According to DFT (LDA), ZrTiVMn3 in P6_3mc has a cell volume (Z = 2) of 157.6 Å³.
According to DFT-r2SCAN, SrCa3Cd2O6 in C2/m has a unit cell volume of 336.5 Å³, a number of formula units Z of 2 and a volume per atom of 14.02 Å³.
At the PET-OMat-S (machine-learned potential) level, Mn2CoPd9 in P4/mmm shows a unit cell volume (Z = 1) of 178.4 Å³ and a volume per atom of 14.86 Å³.
According to DFT-r2SCAN, Ba6Os2ON6 in R-3 has a cell volume V (hexagonal axes, 45 atoms) of 981.0 Å³.
According to DFT-r2SCAN, HoPt8 in I4/mmm has a unit-cell volume (18 atoms) of 288.5 Å³.
According to DFT-PBE, TiNb3Mo2C3 in P3m1 has a cell volume of 120.6 Å³, a number of atoms in the cell of 9 and a volume per atom of 13.40 Å³.
At the DFT-r2SCAN level, Be2GaC in R-3m shows a unit cell volume (hexagonal axes) of 259.4 Å³, a number of atoms in the cell of 24 and a volume per atom of 10.81 Å³.
At the DFT-r2SCAN level, SrSeF in Immm shows a unit cell volume (Z = 4) of 265.9 Å³ and a volume per atom of 22.16 Å³.
At the DFT-r2SCAN level, La2Cd3Sn3O12 in P1 shows a cell volume of 264.8 Å³ and a number of formula units Z of 1.
At the PET-OMAD-S (machine-learned potential) level, Al3PAs2 in Imm2 shows a cell volume of 264.4 Å³, a number of atoms in the cell of 12 and a volume per atom of 22.03 Å³.
According to r2SCAN+D3(BJ), Na2SiTeO6 in R3 has a unit cell volume (hexagonal axes) of 335.7 Å³, a number of atoms in the cell of 30 and a volume per atom of 11.19 Å³.
At the r2SCAN+D3(BJ) level, ZrMo2S8 in P-3m1 shows a unit cell volume (Z = 1) of 276.3 Å³.
At the SevenNet-0+D3(BJ) (machine-learned potential) level, CdMnTe2 in R3m (remark: not the ground state) shows a unit cell volume (hexagonal axes, 12 atoms) of 388.7 Å³.
At the DFT-r2SCAN level, La6SnPb2 in Amm2 shows a unit cell volume (18 atoms) of 617.1 Å³.
According to r2SCAN+rVV10, SnGeSb2Te2 in P3m1 has a unit cell volume of 180.8 Å³ and a number of formula units Z of 1.
According to GAM, Hf2Ti2CN3 in Cmmm has a cell volume V (Z = 2) of 175.7 Å³.
According to rev-vdW-DF2, ScIn2Se4 in R-3m has a cell volume (hexagonal axes) of 581.3 Å³ and a number of atoms in the cell of 21.
At the DFT-HSE06 level, TaTi2W3 in P4/mmm shows a volume of the conventional unit cell of 96.99 Å³ and a number of formula units Z of 1.
According to Stillinger-Weber (force field), CdZn3Se3Te in R3m has a conventional cell volume (hexagonal axes) of 607.5 Å³, a number of formula units Z of 3 and a volume per atom of 25.31 Å³.
At the DFT-PBEsol level, α-LiBi shows a unit cell volume of 45.97 Å³, a number of formula units Z of 1 and a volume per atom of 22.98 Å³.
At the DFT-r2SCAN level, Mo7Ir in I4/mmm shows a conventional cell volume (Z = 2) of 247.6 Å³ and a volume per atom of 15.47 Å³.
At the DFT-HSE06 level, CuHg2BS4 in I-4 shows a unit-cell volume of 309.1 Å³ and a number of atoms in the cell of 16.
According to DFT-r2SCAN, L21 Ni2NbSn has a conventional cell volume (Z = 4) of 232.5 Å³.
At the r2SCAN+rVV10 level, La3GaO in Pm-3m shows a cell volume V (5 atoms) of 124.0 Å³.